Calculated properties

Ga$_2$CaSb$_2$O$_7$ [R32] was studied in r²SCAN, harmonic, where its r2SCAN ZPE equals 62.4 meV atom⁻¹ and its r2SCAN phonon entropy S$_{ph}$(298 K) equals 284 J/(mol K).
Within r²SCAN, harmonic, FeSi-type ruthenium monosilicide (RuSi) is found to have a r2SCAN ZPE of 50.4 meV atom⁻¹ and a r2SCAN phonon entropy S$_{ph}$(298 K) of 44.6 J/(mol K).
SnCdSbP [Cc] was studied in r²SCAN, harmonic, where its r2SCAN ZPE equals 28.5 meV atom⁻¹ and its r2SCAN phonon entropy S$_{ph}$(298 K) equals 155.6 J/(mol K).
Within r²SCAN+rVV10, harmonic, ordered MgPbAs$_{0.5}$P$_{1.5}$ [C2] is found to have a r2SCAN ZPE of 37.0 meV atom⁻¹ and a r2SCAN phonon entropy S$_{ph}$(298 K) of 131.6 J/(mol K).
PbGe$_{53}$ [F$\bar{4}$3m] (element: Pb) was studied in r²SCAN, harmonic, where its r2SCAN ZPE equals 34.9 meV atom⁻¹, its r2SCAN phonon entropy S$_{ph}$(298 K) equals 1723 J/(mol K), its lead phonon band centre ω$_{av}$ (r2SCAN) equals 98 cm-1, its Pb-sublattice mean force constant at the r2SCAN level equals 180 N/m, its RMS displacement of Pb along one axis at 0 K (r2SCAN) equals 0.0356 Å and its RMS displacement of Pb along one axis at 298 K (r2SCAN) equals 0.104 Å.